Simulation summary

r²SCAN gives KNO<sub>2</sub> (Imm2, No. 44) a unit cell volume of 146.6 Å³ and a number of formula units Z of 2.
r²SCAN gives V<sub>5</sub>W<sub>4</sub>Ru (P4/mmm, No. 123) a unit cell volume of 142.1 Å³ and a number of atoms in the cell of 10.
GGA-PBE predicts that La5Sn3 (I4/mcm) has a unit cell volume of 1060 Å³ and a number of formula units Z of 4.
r2SCAN+SOC predicts that Pt2PbSi2 (P63/mmc) has a unit cell volume of 184.7 Å³, a number of atoms in the cell of 10 and a volume per atom of 18.47 Å³.
r2SCAN+rVV10 predicts that K<sub>5</sub>V<sub>3</sub>F<sub>20</sub> (P-1, No. 2) has a unit cell volume (Z = 1) of 411.9 Å³.
MACE-MPA-0+D3(BJ) (machine-learned potential) gives GeF<sub>2</sub> (Pnma, No. 62) a unit cell volume of 209.2 Å³ and a number of formula units Z of 4.
PBE+D3(BJ) predicts that ordered Ge<sub>0.5</sub>Si<sub>0.5</sub>O<sub>2</sub> (C2, No. 5) has a unit cell volume (24 atoms) of 367.6 Å³.
MS-B86bl gives TaPt (P4/nmm, No. 129) a unit cell volume (4 atoms) of 65.89 Å³.
GGA-PBE gives CsCuThSe<sub>3</sub> (Cmcm, No. 63) a unit cell volume (24 atoms) of 758.6 Å³ and a volume per atom of 31.61 Å³.
r²SCAN predicts that Ni<sub>2</sub>GaAl<sub>2</sub> (P-3m1, No. 164) has a unit cell volume (Z = 1) of 67.75 Å³ and a volume per atom of 13.55 Å³.
PET-OMAD-S (machine-learned potential) gives Pb3Si5 (R3m) a unit cell volume (hexagonal axes, 24 atoms) of 643.9 Å³.
optB88-vdW predicts that MgGeTe<sub>2</sub> (R-3m, No. 166) has a unit cell volume (hexagonal axes, 12 atoms) of 336.1 Å³ and a volume per atom of 28.01 Å³.
r²SCAN gives Ba<sub>2</sub>CuF<sub>6</sub> (Cmce, No. 64) a unit cell volume of 545.4 Å³, a number of formula units Z of 4 and a volume per atom of 15.15 Å³.
GGA-PBEsol predicts that skutterudite IrSb<sub>3</sub> has a unit cell volume of 798.5 Å³ and a number of formula units Z of 8.
r2SCAN+rVV10 predicts that CsRb<sub>2</sub>CdBr<sub>5</sub> (I4/mcm, No. 140) has a unit cell volume (Z = 4) of 1300 Å³ and a volume per atom of 36.11 Å³.
r2SCAN+rVV10 predicts that t-Te has a unit cell volume (3 atoms) of 102.8 Å³.